When monoclinic Zr₄Ti₂Sn₃C₃ [C2/c] is calculated with r²SCAN, the volume per atom is 17.0 Å³/atom.

When hexagonal CoRh₃ [P6̄m2] is calculated with r²SCAN, the nearest-neighbour Co–Rh distance is 2.56 angstrom and the Rh–Rh nearest-neighbor distance is 2.67 angstrom.

We ran r²SCAN on rhombohedral WO₃ (tungsten(VI) oxide) [R3̄c] and found that its electron effective mass m* is 0.31 mₑ. In experiments on WO3 (P21/c), the electron mass is 0.9 m_e (298 K, approximate value).

When rhombohedral InZr₂(PO₄)₃ [R3̄c] is calculated with r²SCAN, the ratio of bulk modulus to shear modulus is 2.52, the longitudinal sound velocity is 7.30 km/s, the transverse sound velocity is 3.72 km/s, the Debye velocity is 4.16 km/s, the θ_Debye is 504 K and the minimum lattice thermal conductivity is 1.4 W m⁻¹ K⁻¹.

We ran GGA-PBEsol on orthorhombic ScGa₂AlN₄ [Cmmm] ((010)-plane biaxial strain: +1%) and found that its lowest optical-branch frequency at the BZ center (negative for an imaginary mode) is 132.9 cm-1.

We ran r2SCAN+D3(BJ)-ATM on trigonal Ba₃N₂ (barium nitride) [P3̄m1] and found that its DOS near E_F (about ±0.2 eV) is 0.585 states/eV per atom.

When cubic Ca₂SiGeO₆ [Fm3̄m] is calculated with r²SCAN (remark: doubtful: the cell and its end members may not have kept one structure), the mixing energy relative to CaSiO₃ and CaGeO₃ in the Pm3̄m structure is 1.172 meV atom⁻¹.

When trigonal Ge₃SiO₈ [P3₂21] is calculated with r²SCAN, the maximum polar LO phonon wavenumber is 1090 cm-1.